DFT-r2SCAN predicts that tetragonal La1 Pd2 Y2 (P4/mbm, no. 127) has an interband ε2 at 3 eV of 8.7 and an interband ε2 at 5 eV of 7.3.

DFT-r2SCAN predicts that hexagonal Ca1 In1 Rh1 (P-62m, no. 189) has an interband ε2 at 3 eV of 8.9 and an interband ε2 at 5 eV of 3.9.

DFT-r2SCAN gives triclinic Nb2 Ta2 Ti4 W1 (P-1, no. 2) an interband ε2 at 3 eV of 16 and an interband ε2 at 5 eV of 14.

DFT-r2SCAN predicts that cubic As1 Mg1 Pd1 (F-43m, no. 216) has an interband ε2 at 3 eV of 6.0 and an interband ε2 at 5 eV of 8.7.

DFT-r2SCAN gives monoclinic Bi1 Ga3 In2 (C2/m, no. 12) an interband ε2 at 0.5 eV of 118, an interband ε2 at 0.75 eV of 89, an interband ε2 at 1 eV of 63, an interband ε2 at 1.25 eV of 55, an interband ε2 at 1.5 eV of 46 and an interband ε2 at 2 eV of 31.

DFT-r2SCAN predicts that trigonal C1 Ta2 (P-31m, no. 162) has an interband ε2 at 3 eV of 16 and an interband ε2 at 5 eV of 11.

DFT-r2SCAN gives monoclinic Ru1 S1 Sn1 (P21/c, no. 14) an interband ε2 at 3 eV of 15 and an interband ε2 at 5 eV of 10.

DFT-r2SCAN predicts that monoclinic Rh1 Y2 Zn1 (P21/m, no. 11) has an interband ε2 at 3 eV of 12 and an interband ε2 at 5 eV of 5.1.

DFT-r2SCAN predicts that rhombohedral Hf1 Ni3 (R-3m, no. 166) has an interband ε2 at 3 eV of 20 and an interband ε2 at 5 eV of 9.3.

DFT-r2SCAN gives Mn6Ni16P7 (Fm-3m) an interband ε2 at 3 eV of 14 and an interband ε2 at 5 eV of 7.4.

DFT-r2SCAN predicts that orthorhombic C2 Ge1 Zr4 (Cmcm, no. 63) has an interband ε2 at 3 eV of 15 and an interband ε2 at 5 eV of 8.6.

DFT-r2SCAN gives trigonal Al1 Au4 In2 Sn3 (P3m1, no. 156) an interband ε2 at 0.5 eV of 113, an interband ε2 at 0.75 eV of 55, an interband ε2 at 1 eV of 44, an interband ε2 at 1.25 eV of 46, an interband ε2 at 1.5 eV of 40 and an interband ε2 at 2 eV of 27.

DFT-r2SCAN predicts that SrAg3In4 (P4/mmm) has an interband ε2 at 0.5 eV of 61, an interband ε2 at 0.75 eV of 49, an interband ε2 at 1 eV of 45, an interband ε2 at 1.25 eV of 29, an interband ε2 at 1.5 eV of 22 and an interband ε2 at 2 eV of 12.

r2SCAN+rVV10 predicts that orthorhombic Ba3 I2 Tl1 (Immm, no. 71) has an interband ε2 at 3 eV of 3.6 and an interband ε2 at 5 eV of 2.9.

DFT-r2SCAN predicts that orthorhombic B2 Ba1 Ir2 (Fddd, no. 70) has an interband ε2 at 3 eV of 16 and an interband ε2 at 5 eV of 7.0.

DFT-r2SCAN predicts that tetragonal Cr1 Rh2 V1 (P4/mmm, no. 123) has an interband ε2 at 0.5 eV of 67, an interband ε2 at 0.75 eV of 62, an interband ε2 at 1 eV of 71, an interband ε2 at 1.25 eV of 71, an interband ε2 at 1.5 eV of 54 and an interband ε2 at 2 eV of 40.

r2SCAN+rVV10 predicts that orthorhombic K4 Sb3 (Cmcm, no. 63) has an interband ε2 at 3 eV of 3.9 and an interband ε2 at 5 eV of 5.9.

DFT-r2SCAN gives Mg4Rh (I4/m) an interband ε2 at 0.5 eV of 59, an interband ε2 at 0.75 eV of 42, an interband ε2 at 1 eV of 37, an interband ε2 at 1.25 eV of 25, an interband ε2 at 1.5 eV of 21 and an interband ε2 at 2 eV of 15.

DFT-r2SCAN predicts that orthorhombic Ir6 Sc1 Y5 (Cmmm, no. 65) has an interband ε2 at 3 eV of 7.5 and an interband ε2 at 5 eV of 12.

DFT-r2SCAN gives Cu2SiSe3 (Imm2) an interband ε2 at 3 eV of 6.4 and an interband ε2 at 5 eV of 5.7.

DFT-r2SCAN gives tetragonal Ag1 Pd15 Sn4 (P4/mmm, no. 123) an interband ε2 at 0.5 eV of 84, an interband ε2 at 0.75 eV of 54, an interband ε2 at 1 eV of 55, an interband ε2 at 1.25 eV of 49, an interband ε2 at 1.5 eV of 36 and an interband ε2 at 2 eV of 27.

DFT-r2SCAN gives monoclinic Al3 Sr3 Zn1 (C2/m, no. 12) an interband ε2 at 3 eV of 9.3 and an interband ε2 at 5 eV of 4.1.

DFT-r2SCAN predicts that tetragonal Al1 Au6 Ba1 (P4/mmm, no. 123) has an interband ε2 at 3 eV of 5.9 and an interband ε2 at 5 eV of 4.8.

DFT-r2SCAN predicts that triclinic Al3 Zn4 (P-1, no. 2) has an interband ε2 at 3 eV of 10 and an interband ε2 at 5 eV of 1.4.